Calculated properties

TaPt2 (Cmcm, no. 63) (uniaxial strain ∥ [100]: -1.5%) was studied in MACE-MPA-0 (machine-learned potential), where its lowest zone-center optical phonon frequency (negative if imaginary) equals 56.43 cm⁻¹.

Within r2SCAN, Sc4TeSe (P21/m, no. 11) is found to have a volumetric mass density of 4.82 g/cc.

FrKNaSb (P-3m1) was studied in B1WC, where its calculated min. direct gap equals 0.985 eV.

Within r2SCAN, NbIr6Zn5 (Cmmm, no. 65) is found to have an E_form of -0.4 eV per atom.